Q: What does DFT-r2SCAN give for BaHfAg4 in Pmma, no. 51?
A: The conventional cell volume is 283.9 Å³ and the number of atoms in the cell is 12.

Q: What does DFT-HSE06 give for WCu4 in C2/m?
A: The conventional cell volume is 130.8 Å³ and the number of formula units Z is 2.

Task: estimate the rMS-RPBEl result for NbTi4Mo in P3m1, no. 156.
Answer: conventional cell volume 100.7 Å³ and number of formula units Z 1

Q: What does PET-OMat-S (machine-learned potential) give for Mg3SnSe4 in I-42m?
A: The conventional cell volume (Z = 2) is 475.3 Å³.

Q: What does PET-OMat-S (machine-learned potential) give for NiCu2Al3 in P4/mmm, no. 123?
A: The conventional cell volume (6 atoms) is 76.58 Å³.

Q: What does DFT (LDA) give for Hg2PBr in R3m, no. 160?
A: The conventional cell volume (hexagonal axes) is 337.7 Å³ and the number of formula units Z is 3.

Task: estimate the DFT-r2SCAN result for Al in P-3m1, no. 164.
Answer: conventional cell volume 1188 Å³, number of atoms in the cell 73 and volume per atom 16.27 Å³

Q: What does DFT-r2SCAN give for Al8PAs5Sb2 in R3m, no. 160?
A: The conventional cell volume (hexagonal axes) is 1158 Å³, the number of formula units Z is 3 and the volume per atom is 24.13 Å³.